DFT results

crystal & space group & functional & result \\
\hline
Ga2InB2P5 & Cm & SOGGA11 & unit cell volume 343.6 Å³; number of formula units Z 2; volume per atom 17.18 Å³ \\
InAlSe$_{3}$ & Cmc2$_{1}$ & PET-OMAD-S+D3(BJ) (machine-learned potential) & conventional cell volume (Z = 4) 481.4 Å³ \\